NiAs-type MnSe by r2SCAN meta-GGA → specific isochoric heat capacity cv at T = 298 K 0.359 kJ/(kg K)
MnMoV2B4 (space group Pmm2, No. 25) by r²SCAN + SOC → orbital moment of Mo for a-axis magnetisation -0.002 Bohr magnetons, orbital magnetic moment of molybdenum with spins along c -0.002 Bohr magnetons
SnCa (space group Cmcm, No. 63) by r2SCAN meta-GGA → ħω_p,a 3.1 eV, plasma frequency along the b axis 2.3 eV, plasma energy along the c axis 3.2 eV
diamond cubic Si (space group Fd-3m, No. 227), Al_Si–Si_i center by HSE06 hybrid DFT (remark: Al_Si–Si_i(+1) has rearranged away from the named sites) → complex binding energy for Al_Si^{-} + Si_i^{2+} -> (Al_Si-Si_i)^{+} (positive means attraction) 1.89 eV
CsHSO4 (space group P21/c, No. 14) by r2SCAN meta-GGA → number of electrons in occupied 2p states per O atom 4.9, occupied O 2p band centre relative to the VBM -2.68 eV
SnCa4P (space group P4/mmm, No. 123) by r2SCAN meta-GGA → C11 70.8 GPa, C12 32.4 GPa, C13 15.4 GPa, C33 87.9 GPa, C44 17.3 GPa, C66 37.4 GPa
LaK2SbS4 (space group C2, No. 5), spin polarization neglected by r²SCAN+rVV10 → shear modulus 18.8 GPa, elastic modulus 48.5 GPa
MnZnMg6O8 (space group P4/mmm, No. 123) by r²SCAN+U → average on-site harmonic force constant for magnesium 170 N/m, average on-site harmonic force constant for zinc 162 N/m, average on-site harmonic force constant for manganese 197 N/m, average on-site harmonic force constant for oxygen 178 N/m
Ir3Mg13 (space group R-3c, No. 167) by r2SCAN meta-GGA → bulk modulus B 65 GPa
apatite-type Sr5As3O12Cl by r2SCAN meta-GGA → average on-site harmonic force constant for strontium 107 N/m, average on-site harmonic force constant for arsenic 815 N/m, average on-site harmonic force constant for oxygen 245 N/m, average on-site harmonic force constant for chlorine 50 N/m
CsC8 (space group P6/mmm, No. 191) by r²SCAN+rVV10 → bulk modulus B 106 GPa
ScYO3 (space group Ibca, No. 73) by r2SCAN meta-GGA → RMS atomic displacement (Y, a axis, 298 K) 0.061 Å, b-axis RMS displacement of Y at 298 K 0.060 Å, 298 K rms displacement ⟨u_c²⟩^(1/2) of yttrium atoms 0.062 Å, RMS atomic displacement (Sc, a axis, 298 K) 0.067 Å, b-axis RMS displacement of Sc at 298 K 0.066 Å, 298 K rms displacement ⟨u_c²⟩^(1/2) of scandium atoms 0.063 Å
La4Si7 (space group C2/m, No. 12), Vac_La^{0}, 8j site at (0.14, 0.25, 0.37), La-rich conditions by r2SCAN meta-GGA → formation energy without structural relaxation 3.59 eV
Na2HgC2O6 (space group R-3, No. 148) by r2SCAN meta-GGA → Pugh's ductility index (B/G) 4.14, longitudinal elastic wave velocity (vl) 4.24 km s⁻¹, S-wave velocity VS 1.81 km s⁻¹, vm 2.05 km s⁻¹, Debye temperature (ΘD) 268 K, minimal lattice thermal conductivity (k_min) 0.84 W m⁻¹ K⁻¹
N6SO2 (space group C2/c, No. 15), (20-3) slab by r²SCAN+rVV10 → surface energy γ 0.1 J/m2
C14H9Cu2N5S2 (space group P-1, No. 2) by r²SCAN+rVV10 → shear modulus 9.8 GPa, elastic modulus 26.0 GPa, Poisson's ratio 0.33, crystallographic density Dx 2.13 g/cc, hydrostatic bulk modulus 20.8 GPa, universal anisotropy index A^U 2.6